Calculated properties

According to r2SCAN+SOC, D024 HfPd3 [P63/mmc] (remark: The undoped crystal's own electrons and holes change the coefficient by 10 μV/K or more up to 10²¹ per cm³ at 300 K, up to 10²¹ at 600 K and up to 10²¹ at 900 K, and the second set's often at heavier doping and lower temperature too. Those values hang on the overlap, and on giving electrons and holes the same relaxation time. HSE06 gives these bands no gap) has an intrinsic conductivity per unit relaxation time (σ/τ) at T = 300 K of 160 ×10¹⁸ per Ω m s, an intrinsic conductivity per unit relaxation time (σ/τ) at T = 600 K of 160 ×10¹⁸ per Ω m s and an intrinsic conductivity per unit relaxation time (σ/τ) at T = 900 K of 160 ×10¹⁸ per Ω m s. At the r2SCAN+SOC level, CrYLaN₄ [#11] shows an intrinsic conductivity per unit relaxation time (σ/τ) along the best-conducting principal axis at T = 900 K of 0.00073 ×10¹⁸ per Ω m s, an undoped electrical conductivity over relaxation time along the second principal axis at 900 K of 0.00026 ×10¹⁸ per Ω m s and a smallest eigenvalue of the σ/τ tensor at zero doping and 900 K of 0.00015 ×10¹⁸ per Ω m s. At the r2SCAN+SOC level, SnCaS₂F [#129] (remark: The undoped crystal's own electrons and holes change the coefficient by 10 μV/K or more up to 10²¹ per cm³ at 300 K, up to 10²¹ at 600 K and up to 10²¹ at 900 K, and the second set's often at heavier doping and lower temperature too. Those values, of which some even have their sign reversed, hang on the overlap, and on giving electrons and holes the same relaxation time. r2SCAN can close a real gap) shows an undoped electrical conductivity over relaxation time along the a axis at 300 K of 530 ×10¹⁸ per Ω m s, an undoped electrical conductivity over relaxation time along the a axis at 600 K of 530 ×10¹⁸ per Ω m s, an undoped electrical conductivity over relaxation time along the a axis at 900 K of 530 ×10¹⁸ per Ω m s, an intrinsic electrical conductivity in the c direction divided by the relaxation time at 300 K of 0.13 ×10¹⁸ per Ω m s, an intrinsic electrical conductivity in the c direction divided by the relaxation time at 600 K of 0.13 ×10¹⁸ per Ω m s and an intrinsic electrical conductivity in the c direction divided by the relaxation time at 900 K of 0.14 ×10¹⁸ per Ω m s. At the r2SCAN+SOC level, Cu₂SmLiP₂ [#164] (remark: The undoped crystal's own electrons and holes change the coefficient by 10 μV/K or more up to 10²¹ per cm³ at 300 K, up to 10²¹ at 600 K and up to 10²¹ at 900 K, and the second set's often at heavier doping and lower temperature too. Those values, of which some even have their sign reversed, hang on the overlap, and on giving electrons and holes the same relaxation time. r2SCAN can close a real gap. In the DFT code and without spin-orbit coupling, HSE06 gives these bands no gap) shows an intrinsic conductivity per unit relaxation time (σ/τ) at T = 300 K of 84 ×10¹⁸ per Ω m s, an intrinsic conductivity per unit relaxation time (σ/τ) at T = 600 K of 87 ×10¹⁸ per Ω m s and an intrinsic conductivity per unit relaxation time (σ/τ) at T = 900 K of 91 ×10¹⁸ per Ω m s. According to HSE06+SOC, Bi₂Ni₄Zr₃Sb₂ [#121] has an intrinsic conductivity per unit relaxation time (σ/τ) at T = 300 K of 2.5e-05 ×10¹⁸ per Ω m s, an intrinsic conductivity per unit relaxation time (σ/τ) at T = 600 K of 0.024 ×10¹⁸ per Ω m s and an intrinsic conductivity per unit relaxation time (σ/τ) at T = 900 K of 0.30 ×10¹⁸ per Ω m s. According to HSE06+SOC, Ag2BeSnSe4 [I-4] has an undoped electrical conductivity over relaxation time along the a axis at 900 K of 0.00099 ×10¹⁸ per Ω m s and an intrinsic electrical conductivity in the c direction divided by the relaxation time at 900 K of 0.00097 ×10¹⁸ per Ω m s. According to r2SCAN+SOC, AgKSe [#129] (remark: The undoped crystal's own electrons and holes change the coefficient by 10 μV/K or more up to 10¹⁸ per cm³ at 900 K, and the second set's often at heavier doping and lower temperature too. Those values hang on the gap, and on giving electrons and holes the same relaxation time. r2SCAN usually makes a gap too narrow. HSE06 gives these bands a gap of 1.34 eV) has an intrinsic conductivity per unit relaxation time (σ/τ) at T = 600 K of 0.00085 ×10¹⁸ per Ω m s and an intrinsic conductivity per unit relaxation time (σ/τ) at T = 900 K of 0.028 ×10¹⁸ per Ω m s. According to HSE06+SOC, HfZnBa₂S₅ [#36] has an undoped electrical conductivity over relaxation time along the a axis at 900 K of 0.00011 ×10¹⁸ per Ω m s, an undoped electrical conductivity over relaxation time along the b axis at 900 K of 1.1e-05 ×10¹⁸ per Ω m s and an intrinsic electrical conductivity in the c direction divided by the relaxation time at 900 K of 3.6e-05 ×10¹⁸ per Ω m s. At the r2SCAN+SOC level, TiCu₂S₃ [#12] (remark: The undoped crystal's own electrons and holes change the coefficient by 10 μV/K or more up to 10¹⁹ per cm³ at 600 K and up to 10²⁰ at 900 K, and the second set's often at heavier doping and lower temperature too. Those values hang on the gap, and on giving electrons and holes the same relaxation time. r2SCAN usually makes a gap too narrow) shows an intrinsic conductivity per unit relaxation time (σ/τ) along the best-conducting principal axis at T = 300 K of 0.0021 ×10¹⁸ per Ω m s, an intrinsic conductivity per unit relaxation time (σ/τ) along the best-conducting principal axis at T = 600 K of 0.34 ×10¹⁸ per Ω m s, an intrinsic conductivity per unit relaxation time (σ/τ) along the best-conducting principal axis at T = 900 K of 2.2 ×10¹⁸ per Ω m s, an undoped electrical conductivity over relaxation time along the second principal axis at 300 K of 0.0019 ×10¹⁸ per Ω m s, an undoped electrical conductivity over relaxation time along the second principal axis at 600 K of 0.23 ×10¹⁸ per Ω m s and an undoped electrical conductivity over relaxation time along the second principal axis at 900 K of 1.2 ×10¹⁸ per Ω m s. At the r2SCAN+SOC level, ZrCu₂TeS₂ [#12] (remark: The undoped crystal's own electrons and holes change the coefficient by 10 μV/K or more up to 10¹⁹ per cm³ at 600 K and up to 10¹⁹ at 900 K, and the second set's often at heavier doping and lower temperature too. Those values hang on the gap, and on giving electrons and holes the same relaxation time. r2SCAN usually makes a gap too narrow. HSE06 gives these bands a gap of 0.65 eV) shows a smallest eigenvalue of the σ/τ tensor at zero doping and 300 K of 0.0036 ×10¹⁸ per Ω m s, a smallest eigenvalue of the σ/τ tensor at zero doping and 600 K of 0.10 ×10¹⁸ per Ω m s and a smallest eigenvalue of the σ/τ tensor at zero doping and 900 K of 0.34 ×10¹⁸ per Ω m s. At the r2SCAN+SOC level, Al₄CdAs₄Se [#160] shows an undoped electrical conductivity over relaxation time along the a axis at 900 K of 9.7e-05 ×10¹⁸ per Ω m s and an intrinsic electrical conductivity in the c direction divided by the relaxation time at 900 K of 4.3e-05 ×10¹⁸ per Ω m s. At the r2SCAN+SOC level, Ga₃Co [#136] (remark: The undoped crystal's own electrons and holes change the coefficient by 10 μV/K or more up to 10²¹ per cm³ at 300 K, up to 10²¹ at 600 K and up to 10²¹ at 900 K, and the second set's often at heavier doping and lower temperature too. Those values, of which some even have their sign reversed, hang on the overlap, and on giving electrons and holes the same relaxation time) shows an undoped electrical conductivity over relaxation time along the a axis at 300 K of 120 ×10¹⁸ per Ω m s, an undoped electrical conductivity over relaxation time along the a axis at 600 K of 120 ×10¹⁸ per Ω m s, an undoped electrical conductivity over relaxation time along the a axis at 900 K of 120 ×10¹⁸ per Ω m s, an intrinsic electrical conductivity in the c direction divided by the relaxation time at 300 K of 140 ×10¹⁸ per Ω m s, an intrinsic electrical conductivity in the c direction divided by the relaxation time at 600 K of 140 ×10¹⁸ per Ω m s and an intrinsic electrical conductivity in the c direction divided by the relaxation time at 900 K of 140 ×10¹⁸ per Ω m s.